First-principles data

MoSb (space group P4/nmm) | r2SCAN+rVV10 | electronic DOS at the Fermi energy: 0.49 per eV per atom
Ca₃Mg₂Cu₂As₄ (space group P3̄m1), temp. 600 K | DFT (r2SCAN) | phonon thermal conductivity in the a direction inside one 100 nm grain: 2.0 W/m-K | κL ∥ b (within one 100 nm grain): 2.0 W/m-K | lattice thermal conductivity along the c axis within a single 100 nm grain: 0.98 W/m-K
La2MnAlO6 (space group P4/mmm) | r2SCAN+U | intraband plasma frequency: 1.89 eV | √⟨v_F²⟩: 4.45 ×10⁵ m/s | electrical resistivity times electron MFP: 69.8 ×10⁻¹⁶ Ω m² | minimum plasma frequency: 0.01 eV | ωp,max: 2.31 eV | ρλ along the most favorable axis: 46.5 ×10⁻¹⁶ Ω m²
KSr₂LaSe₄ (space group P2/m) | r2SCAN+rVV10 | effective mass of electrons in the [101] direction: 0.36 m_0 | electron m* (∥ b): 0.37 m_0 | effective mass of electrons in the [101̄] direction: 3.5 m_0